Calculated properties

InPrBa3S6 in R-3c, rhombohedral by r²SCAN+rVV10 => CBM effective mass 0.58 m_e
V2Si2O7 in Fd-3m, cubic by rSCAN => CBM effective mass 1.49 m_e
IrIn2O6 in Pnnm, orthorhombic by DFT-r2SCAN => CBM effective mass 2.90 m_e
C2H2N8O3Pb in C2/c, monoclinic by r²SCAN+rVV10 => CBM effective mass 2.70 m_e
TaAg3SSe3 in R3m, rhombohedral, (11-20) plane strained biaxially by -2% by DFT-HSE06 (remark: doubtful) => CBM effective mass 0.58 m_e
MoGaLi2F8 in Cmmm, orthorhombic by r²SCAN+U => CBM effective mass 1.10 m_e
BaSr3Ti4O12 in I4mm by DFT-r2SCAN => CBM effective mass 0.68 m_e
URb4Br7 in C2/m, monoclinic by r²SCAN+U => CBM effective mass 2.00 m_e
Cs3K(SeO3)2 in P-3m1 by DFT-r2SCAN => CBM effective mass 2.60 m_e
BaGe4O9 in P321 by DFT-r2SCAN => CBM effective mass 0.39 m_e
CdI2-type NiO2, -0.8% uniaxial strain parallel to [1-100] by optB88-vdW (remark: doubtful: it relaxed to a cell whose proportions differ from the given one's by over 8%) => CBM effective mass 0.77 m_e
UGeCl6 in R-3, rhombohedral by r²SCAN+U => CBM effective mass 3.90 m_e
NpUBa2S6 in P2_1/c, monoclinic by r²SCAN+rVV10 => CBM effective mass 1.10 m_e
BaGeS3 in P2_1/c, monoclinic by r²SCAN+rVV10 => CBM effective mass 0.96 m_e
VO3H2 in C2/c, monoclinic by r²SCAN+U+rVV10 => CBM effective mass 1.30 m_e
Ga4SiO8 in C2/m, monoclinic by DFT-r2SCAN => CBM effective mass 0.33 m_e